DFT results

1. Si3Ta4W (I4/mcm): DFT-r2SCAN ρ_calc 13.31 g cm⁻³, signed distance to the hull of all other phases (positive above) 4 meV per atom, cohesive energy (E_coh) 7.30 eV/atom, DOS at the Fermi level 0.50 per eV per atom
2. CuSO4 (P-1): DFT-r2SCAN ρ_calc 3.46 g cm⁻³, signed distance to the hull of all other phases (positive above) 13 meV per atom, cohesive energy (E_coh) 4.24 eV/atom; vs measured: CuSO4 (Pnma): cohesive energy = 2385.2 kJ/mol, or 4.1201 eV per atom (298.15 K, atomisation enthalpy at 298 K); CuSO4 (chalcocyanite, Pnma): density = 3.902 g/cm³ (synthetic, from X-ray cell)
3. Ac3Rh2Au2 (Cmmm): DFT-r2SCAN Allen-Dynes logarithmic average frequency ωln calculated with the r2SCAN functional 6.7 meV, r2SCAN London penetration depth λL in the clean limit 66 nm, intrinsic coherence length ξ0 from r²SCAN 300 nm, superconducting gap variation over the Fermi surface (r2SCAN) 85 %, λ⟨ω²⟩ 42 meV²
4. PbAs2O6 (P-31m): a calculation of effective masses (r²SCAN on HSE06's structure, without spin-orbit coupling) lowest hole effective mass in any crystal direction 0.39 m_0, effective hole mass mh* along the direction of largest mass 0.98 m_0, splitting between the top two valence bands at the VBM 1.48 eV, minimum energy separation to the next conduction band for states near the CBM 2.09 eV, minimum energy spacing between the highest and second-highest valence bands near the band edge 1.27 eV